First-principles data

- Y3CuSi3 [C2/m]: r2SCAN meta-GGA convex hull distance ΔE_hull 31 meV per atom, cohesive energy per atom 5.12 eV/atom, Fermi-level density of states 0.30 per eV per atom, γ_bare 4.90 mJ/(mol K²), density ρ 4.91 g/cm³
- Bi1 Ir1 S2 [P3m1, No. 156]: r²SCAN+rVV10 convex hull distance ΔE_hull 81 meV per atom, cohesive energy per atom 4.44 eV/atom, Fermi-level density of states 0.16 per eV per atom, γ_bare 1.48 mJ/(mol K²), density ρ 9.05 g/cm³, heat of formation with spin-orbit effects included -0.367 eV/atom
- Cu2 Ga1 Pd5 [Pbam, No. 55]: r2SCAN meta-GGA convex hull distance ΔE_hull 5 meV per atom, cohesive energy per atom 4.22 eV/atom, Fermi-level density of states 0.25 per eV per atom, γ_bare 4.80 mJ/(mol K²), density ρ 10.85 g/cm³
- TiNiSi-type LaPtSn [Pnma, No. 62]: r2SCAN meta-GGA convex hull distance ΔE_hull 14 meV per atom, cohesive energy per atom 5.44 eV/atom, Fermi-level density of states 0.67 per eV per atom, γ_bare 4.74 mJ/(mol K²), density ρ 10.37 g/cm³, heat of formation with spin-orbit effects included -1.132 eV/atom
- Cu1 In1 Te3 Ti1 [P2_1/m, No. 11]: r²SCAN+rVV10 convex hull distance ΔE_hull 67 meV per atom, cohesive energy per atom 3.70 eV/atom, Fermi-level density of states 0.11 per eV per atom, γ_bare 1.56 mJ/(mol K²), density ρ 6.45 g/cm³, heat of formation with spin-orbit effects included -0.486 eV/atom
- As2 Ca2 Ni1 [C2/m, No. 12]: r2SCAN meta-GGA convex hull distance ΔE_hull 50 meV per atom, cohesive energy per atom 3.93 eV/atom, Fermi-level density of states 0.43 per eV per atom, γ_bare 5.10 mJ/(mol K²), density ρ 4.45 g/cm³
- La8Ge5Si [I-4]: r2SCAN meta-GGA convex hull distance ΔE_hull 0.0 meV per atom, cohesive energy per atom 4.90 eV/atom, Fermi-level density of states 0.02 per eV per atom, γ_bare 0.7 mJ/(mol K²), density ρ 6.03 g/cm³
- Ga2 Ir2 La1 [P4/nmm, No. 129]: r2SCAN meta-GGA convex hull distance ΔE_hull 0.0 meV per atom, cohesive energy per atom 5.59 eV/atom, Fermi-level density of states 0.41 per eV per atom, γ_bare 4.80 mJ/(mol K²), density ρ 11.63 g/cm³, heat of formation with spin-orbit effects included -0.807 eV/atom
- La2Rh4Sn3 [Cmce]: r2SCAN meta-GGA convex hull distance ΔE_hull 1 meV per atom, cohesive energy per atom 5.20 eV/atom, Fermi-level density of states 0.56 per eV per atom, γ_bare 11.88 mJ/(mol K²), density ρ 9.35 g/cm³, heat of formation with spin-orbit effects included -0.817 eV/atom
- Mg1 Pt1 Zr1 [Pnma, No. 62]: r2SCAN meta-GGA convex hull distance ΔE_hull 0.0 meV per atom, cohesive energy per atom 5.22 eV/atom, Fermi-level density of states 0.54 per eV per atom, γ_bare 3.81 mJ/(mol K²), density ρ 8.96 g/cm³, heat of formation with spin-orbit effects included -0.857 eV/atom
- In3 La1 Y2 [P4/mmm, No. 123]: r2SCAN meta-GGA convex hull distance ΔE_hull 15 meV per atom, cohesive energy per atom 3.85 eV/atom, Fermi-level density of states 0.49 per eV per atom, γ_bare 7.02 mJ/(mol K²), density ρ 6.56 g/cm³
- AgCuPdF6 [P42nm]: r²SCAN+U convex hull distance ΔE_hull 65 meV per atom, Fermi-level density of states 0.21 per eV per atom, γ_bare 4.41 mJ/(mol K²), density ρ 5.48 g/cm³
- Au2 In2 Pd3 [R-3m, No. 166]: r2SCAN meta-GGA convex hull distance ΔE_hull 67 meV per atom, cohesive energy per atom 3.80 eV/atom, Fermi-level density of states 0.31 per eV per atom, γ_bare 5.18 mJ/(mol K²), density ρ 12.79 g/cm³, heat of formation with spin-orbit effects included -0.382 eV/atom
- YAuSi [P63/mmc]: r2SCAN meta-GGA convex hull distance ΔE_hull 0.0 meV per atom, cohesive energy per atom 4.99 eV/atom, Fermi-level density of states 0.44 per eV per atom, γ_bare 3.09 mJ/(mol K²), density ρ 8.40 g/cm³, heat of formation with spin-orbit effects included -0.952 eV/atom
- As2 Au1 Sb1 [C2/m, No. 12]: r2SCAN meta-GGA convex hull distance ΔE_hull 34 meV per atom, cohesive energy per atom 2.93 eV/atom, Fermi-level density of states 0.28 per eV per atom, γ_bare 2.68 mJ/(mol K²), density ρ 8.63 g/cm³, heat of formation with spin-orbit effects included -0.005 eV/atom
- Al3 Zr5 [I4/mcm, No. 140]: r2SCAN meta-GGA convex hull distance ΔE_hull 23 meV per atom, cohesive energy per atom 5.33 eV/atom, Fermi-level density of states 0.64 per eV per atom, γ_bare 12.00 mJ/(mol K²), density ρ 5.38 g/cm³; vs experiment: Al3 Zr5 (phase not stated): density = 5.392 g/cm³ (X-ray density)
- BaSr2 [Cmcm]: r2SCAN meta-GGA convex hull distance ΔE_hull 0.0 meV per atom, cohesive energy per atom 1.92 eV/atom, Fermi-level density of states 0.51 per eV per atom, γ_bare 3.63 mJ/(mol K²), density ρ 2.90 g/cm³
- Ga14 In1 Sn1 [Amm2, No. 38]: r2SCAN meta-GGA convex hull distance ΔE_hull 99 meV per atom, cohesive energy per atom 2.74 eV/atom, Fermi-level density of states 0.36 per eV per atom, γ_bare 13.4 mJ/(mol K²), density ρ 6.16 g/cm³, heat of formation with spin-orbit effects included 0.100 eV/atom
- Ga1 Nb2 Ru3 [P4/mmm, No. 123]: r2SCAN meta-GGA convex hull distance ΔE_hull 100 meV per atom, cohesive energy per atom 6.16 eV/atom, Fermi-level density of states 0.74 per eV per atom, γ_bare 10.44 mJ/(mol K²), density ρ 10.29 g/cm³
- Sc4Zn2Ga5 [P2/m]: r2SCAN meta-GGA convex hull distance ΔE_hull 128 meV per atom, cohesive energy per atom 3.53 eV/atom, Fermi-level density of states 0.64 per eV per atom, γ_bare 16.5 mJ/(mol K²), density ρ 5.55 g/cm³
- Mg1 Se4 Zr2 [P2/m, No. 10]: r2SCAN meta-GGA convex hull distance ΔE_hull 54 meV per atom, cohesive energy per atom 4.82 eV/atom, Fermi-level density of states 0.41 per eV per atom, γ_bare 6.72 mJ/(mol K²), density ρ 5.41 g/cm³
- Au4 Ba1 Ca4 [P4_2/n, No. 86]: r2SCAN meta-GGA convex hull distance ΔE_hull 96 meV per atom, cohesive energy per atom 3.37 eV/atom, Fermi-level density of states 0.73 per eV per atom, γ_bare 15.48 mJ/(mol K²), density ρ 6.34 g/cm³, heat of formation with spin-orbit effects included -0.699 eV/atom
- Ag3 La2 [Fdd2, No. 43]: r2SCAN meta-GGA convex hull distance ΔE_hull 72 meV per atom, cohesive energy per atom 3.51 eV/atom, Fermi-level density of states 1.04 per eV per atom, γ_bare 12.20 mJ/(mol K²), density ρ 7.78 g/cm³
- Ge2 In2 Sr3 [Immm, No. 71]: r2SCAN meta-GGA convex hull distance ΔE_hull 39 meV per atom, cohesive energy per atom 3.20 eV/atom, Fermi-level density of states 0.26 per eV per atom, γ_bare 4.27 mJ/(mol K²), density ρ 4.93 g/cm³
- Au4 Hf1 Zn5 [P4/mmm, No. 123]: r2SCAN meta-GGA convex hull distance ΔE_hull 83 meV per atom, cohesive energy per atom 2.97 eV/atom, Fermi-level density of states 0.35 per eV per atom, γ_bare 8.1 mJ/(mol K²), density ρ 13.41 g/cm³, heat of formation with spin-orbit effects included -0.231 eV/atom
- Co1 Cu1 Sc2 [P4/mmm, No. 123]: r2SCAN meta-GGA convex hull distance ΔE_hull 0.0 meV per atom, cohesive energy per atom 4.46 eV/atom, Fermi-level density of states 0.52 per eV per atom, γ_bare 4.88 mJ/(mol K²), density ρ 5.41 g/cm³
- Ag2 In2 La1 [I4/mmm, No. 139]: r2SCAN meta-GGA convex hull distance ΔE_hull 39 meV per atom, cohesive energy per atom 3.27 eV/atom, Fermi-level density of states 0.55 per eV per atom, γ_bare 6.50 mJ/(mol K²), density ρ 7.85 g/cm³
- Sc5SnTe5 [C2/m]: r²SCAN+rVV10 convex hull distance ΔE_hull 19 meV per atom, cohesive energy per atom 4.67 eV/atom, Fermi-level density of states 0.26 per eV per atom, γ_bare 6.8 mJ/(mol K²), density ρ 5.46 g/cm³, heat of formation with spin-orbit effects included -1.293 eV/atom
- Cu3 La1 O12 Ti4 [Im-3, No. 204]: r²SCAN+U convex hull distance ΔE_hull 30 meV per atom, Fermi-level density of states 0.30 per eV per atom, γ_bare 14.0 mJ/(mol K²), density ρ 5.68 g/cm³
- Ba4 Br2 Pd1 Pt1 [P2/m, No. 10]: r²SCAN+rVV10 convex hull distance ΔE_hull 0.0 meV per atom, cohesive energy per atom 4.16 eV/atom, Fermi-level density of states 0.63 per eV per atom, γ_bare 11.92 mJ/(mol K²), density ρ 5.88 g/cm³, heat of formation with spin-orbit effects included -1.334 eV/atom
- Ga1 Ni15 Si4 [P4/mmm, No. 123]: r2SCAN meta-GGA convex hull distance ΔE_hull 0.0 meV per atom, cohesive energy per atom 4.97 eV/atom, Fermi-level density of states 0.53 per eV per atom, γ_bare 25.0 mJ/(mol K²), density ρ 8.38 g/cm³
- Al1 Co2 Sc2 [Cmmm, No. 65]: r2SCAN meta-GGA convex hull distance ΔE_hull 112 meV per atom, cohesive energy per atom 4.51 eV/atom, Fermi-level density of states 0.52 per eV per atom, γ_bare 6.10 mJ/(mol K²), density ρ 4.71 g/cm³